{"compound": "orthorhombic In5 Pd2 Sr1", "space_group": "#71", "method": "r2SCAN", "plasma energy [eV]": 4.8, "root mean square Fermi speed [×10⁶ m/s]": 0.86, "coupling weighted logarithmic mean phonon energy [meV]": 9.2, "coupling weighted root mean square phonon energy [meV]": 11, "lambda times mean square phonon energy [meV²]": 39, "phonon energy below which half of lambda lies [meV]": 9.3}
{"compound": "ZrTiN2", "space_group": "R-3m", "method": "r2SCAN", "plasma energy [eV]": 7.5, "root mean square Fermi speed [×10⁶ m/s]": 0.77, "coupling weighted logarithmic mean phonon energy [meV]": 30, "coupling weighted root mean square phonon energy [meV]": 38, "lambda times mean square phonon energy [meV²]": 1200, "phonon energy below which half of lambda lies [meV]": 27}
{"compound": "hexagonal Pt2 Sn1 Y1", "space_group": "#194", "method": "PBEsol with spin–orbit coupling", "plasma energy (a) [eV]": 5.0, "plasma energy (c) [eV]": 2.9}
{"compound": "MoSi2-type Zr2Cu", "method": "r2SCAN", "plasma energy [eV]": 3.8, "root mean square Fermi speed [×10⁶ m/s]": 0.46, "states of both spins at Fermi level [per eV per atom]": 0.51, "electron phonon coupling lambda": 0.49, "transport electron phonon coupling": 0.48, "phonon energy below which half of the transport coupling lies [meV]": 9.2}
{"compound": "WN", "space_group": "Cm", "method": "r2SCAN", "plasma energy [eV]": 2.3, "root mean square Fermi speed [×10⁶ m/s]": 0.47, "states of both spins at Fermi level [per eV per atom]": 0.10, "electron phonon coupling lambda": 0.14, "transport electron phonon coupling": 0.16, "phonon energy below which half of the transport coupling lies [meV]": 22}
{"compound": "hexagonal As2 Sc3 Te1", "space_group": "#194", "method": "r2SCAN", "plasma energy [eV]": 2.9, "root mean square Fermi speed [×10⁶ m/s]": 0.49, "states of both spins at Fermi level [per eV per atom]": 0.29, "electron phonon coupling lambda": 0.13, "transport electron phonon coupling": 0.16, "phonon energy below which half of the transport coupling lies [meV]": 26}
{"compound": "hexagonal B1 Ni6 P2", "space_group": "#189", "method": "r2SCAN", "plasma energy [eV]": 3.8, "root mean square Fermi speed [×10⁶ m/s]": 0.51, "states of both spins at Fermi level [per eV per atom]": 0.21, "electron phonon coupling lambda": 0.15, "transport electron phonon coupling": 0.16, "phonon energy below which half of the transport coupling lies [meV]": 20}
{"compound": "rhombohedral Al7 Au3 Pr1", "space_group": "#167", "method": "r2SCAN", "plasma energy (a) [eV]": 4.1, "plasma energy (c) [eV]": 2.3}
{"compound": "cuprostibite (dicopper antimonide)", "method": "PBEsol with spin–orbit coupling", "plasma energy [eV]": 6.4, "root mean square Fermi speed [×10⁶ m/s]": 0.92, "states of both spins at Fermi level [per eV per atom]": 0.29, "electron phonon coupling lambda": 0.32, "transport electron phonon coupling": 0.34, "phonon energy below which half of the transport coupling lies [meV]": 12}
{"compound": "fluorite-type platinum dialuminide", "space_group": "#225", "method": "PBEsol with spin–orbit coupling", "plasma energy [eV]": 7.5, "root mean square Fermi speed [×10⁶ m/s]": 0.97, "states of both spins at Fermi level [per eV per atom]": 0.40, "electron phonon coupling lambda": 0.40, "transport electron phonon coupling": 0.39, "phonon energy below which half of the transport coupling lies [meV]": 14}
{"compound": "tetragonal Ca1 Co1 Ir1 Si2", "space_group": "#119", "method": "PBEsol with spin–orbit coupling", "plasma energy [eV]": 4.1, "root mean square Fermi speed [×10⁶ m/s]": 0.55, "states of both spins at Fermi level [per eV per atom]": 0.33, "electron phonon coupling lambda": 0.20, "transport electron phonon coupling": 0.20, "phonon energy below which half of the transport coupling lies [meV]": 23}
{"compound": "Cu2MnAl Heusler alloy", "space_group": "Fm-3m", "method": "PBEsol", "plasma energy (carriers by spin, majority) [eV]": 5.9, "states at Fermi level (carriers by spin, majority) [per eV per atom]": 0.17, "electron phonon coupling lambda (carriers by spin, majority)": 0.23, "transport electron phonon coupling (carriers by spin, majority)": 0.25, "plasma energy (carriers by spin, minority) [eV]": 3.0, "states at Fermi level (carriers by spin, minority) [per eV per atom]": 0.16}